Simulation summary

Ti6CuAl2 in P-62m
functional: PET-MAD-S 1.6 (machine-learned potential)
unit cell volume (Z = 1): 147.9 Å³
volume per atom: 16.43 Å³

C₁₆H₂₄CoN₂O₁₄S₂ in #2
functional: r2SCAN+rVV10
unit cell volume (Z = 1): 559.3 Å³
volume per atom: 9.480 Å³